formula & system & method & 3D migration barrier [eV] \\
\hline
zincblende boron nitride & diffusion of interstitial Ni, q=0 & r2SCAN & 1.31 \\